First-principles data

## Be7B3 (space group #229)
DFT-r2SCAN results
compression modulus: 153 GPa

## SrMgCoF6 (space group #163)
r2SCAN+U results
compression modulus: 75 GPa

## Ba8Ag (space group #139)
DFT-r2SCAN results
compression modulus: 9 GPa

## Ta5NbPt2 (space group P-4m2)
DFT-r2SCAN results
compression modulus: 236 GPa

## CaAlF6 (space group #225)
DFT-r2SCAN results
compression modulus: 62 GPa

## CaSc2SnO6 (space group R3)
DFT-r2SCAN results
compression modulus: 163 GPa

## Sc6Ga2BC (space group #225)
DFT-PBEsol results
compression modulus: 95 GPa

## Li5NiN2 (space group P-3m1)
DFT-PBEsol results
compression modulus: 58 GPa